We ran DFT (PBEsol) on CdCu₃S₄ (space group #156) and found that its unit cell volume (8 atoms) is 148.4 Å³.
We ran DFT (r2SCAN) on Sc₅Ir₄Ag (space group #123) and found that its unit cell volume (Z = 1) is 172.2 Å³ and its volume per atom is 17.22 Å³.
We ran r²SCAN+U+rVV10 on K₂Mn₃Br₂Cl₆ (space group #166) and found that its unit cell volume (hexagonal axes) is 1064 Å³ and its number of atoms in the cell is 39.
We ran DFT (r2SCAN) on Sr₂ZnPN (space group #194) and found that its unit cell volume (10 atoms) is 212.3 Å³.
We ran DFT (r2SCAN) on Fe₉Ge₃O₁₆ (space group #5) and found that its unit cell volume (Z = 2) is 585.8 Å³.
When BaZrAs2O8 (space group C2/m) is calculated with hybrid DFT (HSE06), the unit cell volume is 391.0 Å³, the number of formula units Z is 2 and the volume per atom is 16.29 Å³.
We ran r²SCANh on TiTaN3 (space group R3c) and found that its unit cell volume (hexagonal axes, Z = 6) is 327.9 Å³.
When Zr₂Co₂BiSb (space group #115) is calculated with DFT (PBEsol), the unit cell volume is 112.7 Å³ and the number of formula units Z is 1.
When CdHg₂SSe₂ (space group #36) is calculated with N12, the unit cell volume is 669.9 Å³ and the number of atoms in the cell is 24.
We ran SG4 on K3VO4 (space group Imm2) and found that its unit cell volume is 317.8 Å³, its number of formula units Z is 2 and its volume per atom is 19.86 Å³.
When Y₆WO₁₂ (space group #148) is calculated with r²SCAN+rVV10, the unit cell volume (hexagonal axes) is 763.8 Å³ and the number of formula units Z is 3.
We ran SevenNet-0 (machine-learned potential) on Ag₃SbO₄ (space group #15) and found that its unit cell volume is 529.5 Å³, its number of formula units Z is 4 and its volume per atom is 16.55 Å³.